DFT results

monoclinic ZnCu₂Ni₂ (C2/m) was studied in DFT-r2SCAN, where its mean Bader charge on nickel atoms equals -0.12 e, its mean Bader charge on copper atoms equals -0.02 e and its mean Bader charge on zinc atoms equals 0.28 e.
Within DFT-r2SCAN, a neutral vacant O site in scheelite-type scandium vanadate (I4₁/a) is found to have a vacancy-induced change in total magnetic moment of 2 Bohr magnetons.
NaO (C2/m) was studied in G0W0+BSE, where its binding energy of the lowest Q = 0 exciton equals 3.228 eV and its energy of the first bright exciton equals 4.508 eV.
A (101) film of EuAgSeF (about 11 Å thick) was studied in DFT-HSE06 (remark: doubtful), where its CBM depth below vacuum equals 3.68 eV.
tetragonal SnZnO (I4/mmm) was studied in r²SCAN+rVV10, where its calculated density equals 6.74 g cm⁻³, its energy relative to competing phases equals 259 meV/atom, its cohesive energy Ec equals 3.52 eV per atom and its D(EF) equals 0.24 per eV per atom.
Within DFT-r2SCAN, tetragonal CaBa₄F₁₀ (I4/m) is found to have a Fröhlich α (electrons) of 4.10, a polaron binding energy E_pol (electron) of 193 meV, an effective mass of the electron polaron of 1.4 m_0 and a mean polar LO phonon energy of 44 meV.
Within DFT-r2SCAN, orthorhombic Tc₂Ba₄Na₂O₁₁ (Amm2) is found to have an E_hull of 0.0 meV/atom, a cohesive energy Ec of 5.22 eV per atom and a calculated density of 5.51 g cm⁻³.
Within DFT-PBEsol, K3Lu3SeS5 (P31m) is found to have a longitudinal sound speed in the polycrystalline material of 4.114 km s⁻¹, a S-wave velocity of the polycrystalline material of 2.379 km s⁻¹ and an elastic Debye temperature θD of 269.6 K.